Calculated properties

r2SCAN+rVV10 gives Sb₄Se₃SI₄ (space group Pm) a unit cell volume (12 atoms) of 378.6 Å³ and a volume per atom of 31.55 Å³.

r²SCAN predicts that AgTl3 (space group Pm-3m) has a unit cell volume of 106.0 Å³ and a number of atoms in the cell of 4.

PET-OMat-S (machine-learned potential) gives zirconium silicide (ZrSi₂) (space group Fddd) a unit cell volume (24 atoms) of 401.9 Å³.

r²SCAN gives strontium silver oxide (SrAg₂O₂) (space group I4₁/amd) a unit cell volume (Z = 4) of 333.6 Å³.

GGA-PBEsol predicts that Fe4Al3Si (space group P4/mmm) has a unit cell volume (8 atoms) of 89.17 Å³.

PET-OMAD-S (machine-learned potential) gives columbite TiO₂ a unit cell volume of 121.5 Å³ and a number of formula units Z of 4.

GGA-PBEsol predicts that ordered Ga₀.₇₅Al₀.₂₅P₀.₂₅As₀.₇₅ (space group Pm) has a unit cell volume of 176.6 Å³ and a number of atoms in the cell of 8.

PBE+D3 predicts that In3Sb3SeTe4S4 (space group Cm) has a unit cell volume of 837.9 Å³ and a number of atoms in the cell of 30.

GGA-PBEsol predicts that cadmium selenide (CdSe) (space group Fm-3m) has a unit cell volume of 180.2 Å³, a number of atoms in the cell of 8 and a volume per atom of 22.52 Å³.

LDA gives Ba₃ZnN₂O (space group P4/mmm) a unit cell volume (Z = 1) of 145.0 Å³.

r²SCAN predicts that silver cadmium titanium telluride (Ag₂CdTiTe₄) (space group I-42m) has a unit cell volume of 519.5 Å³ and a number of formula units Z of 2.

r²SCAN predicts that Hf₂ZrGeO₈ (space group I-4) has a unit cell volume (Z = 2) of 260.8 Å³.

PBE+D3(BJ) predicts that TiSSe (space group P3m1) has a unit cell volume (3 atoms) of 58.07 Å³.

LDA predicts that Sc₂BC₂ (space group I4/mmm) has a unit cell volume (10 atoms) of 112.7 Å³.

MACE-MPA-0 (machine-learned potential) gives Co₅Pt₃Ni₂ intermetallic (space group P2/m) a unit cell volume of 126.1 Å³, a number of formula units Z of 1 and a volume per atom of 12.61 Å³.

r²SCAN predicts that CaTl₂Pb intermetallic (space group P4/mmm) has a unit cell volume (4 atoms) of 114.6 Å³.

r2SCAN+rVV10 predicts that rubidium samarium yttrium telluride (Rb₃Sm₂YTe₆) (space group C2/m) has a unit cell volume (24 atoms) of 901.4 Å³.

r²SCAN predicts that manganese thorium nitride (MnThN₃) (space group Pm-3m) has a unit cell volume (5 atoms) of 55.60 Å³ and a volume per atom of 11.12 Å³.

GGA-PBE predicts that strontium niobium titanium oxide (Sr₂NbTiO₆) (space group P4/mmm) has a unit cell volume (Z = 1) of 128.6 Å³.

PET-OMat-S+D3(BJ) (machine-learned potential) gives wurtzite ZnO a unit cell volume of 48.53 Å³, a number of formula units Z of 2 and a volume per atom of 12.13 Å³.

GGA-PBEsol predicts that TiIrAl₂ intermetallic (space group I-4m2) has a unit cell volume (Z = 2) of 116.2 Å³.

GGA-PBEsol gives titanium tungsten oxide (TiWO₄) (space group I-4m2) a unit cell volume (12 atoms) of 129.7 Å³.

SevenNet-l3i5 (machine-learned potential) gives RhPdZnGa intermetallic (space group P4mm) a unit cell volume of 57.92 Å³ and a number of atoms in the cell of 4.

r²SCAN predicts that vanadium tin oxide (VSn₃O₈) (space group Immm) has a unit cell volume (24 atoms) of 277.8 Å³.

SCAN gives Al₂AsSb (space group P3m1) a unit cell volume of 104.0 Å³ and a number of formula units Z of 1.

EAM (force field) gives CoNiCu₅ intermetallic (space group C2/c) a unit cell volume of 324.7 Å³ and a number of atoms in the cell of 28.

GGA-PBEsol predicts that MgAg2Cd (space group Fm-3m) has a unit cell volume of 285.6 Å³ and a number of formula units Z of 4.

vdW-DF2 gives tantalum vanadium oxide (TaVO₄) (space group Cmmm) a unit cell volume (Z = 2) of 141.5 Å³.

LDA gives Au₄CuSn₃ intermetallic (space group Pmm2) (remark: doubtful: it relaxed to a cell whose proportions differ from the given one's by over 8%) a unit cell volume of 162.4 Å³ and a number of atoms in the cell of 8.

PET-MAD-S 1.6 (machine-learned potential) gives Ti₃GeO₈ (space group P3m1) a unit cell volume of 279.6 Å³ and a number of formula units Z of 1.

SevenNet-0+D3(BJ) (machine-learned potential) predicts that C₈H₆Cl₄ (space group P-1) has a unit cell volume of 223.9 Å³ and a number of formula units Z of 1.

r²SCAN predicts that La₃Co₄Ga₄ intermetallic (space group I-43m) has a unit cell volume (Z = 2) of 420.6 Å³ and a volume per atom of 19.12 Å³.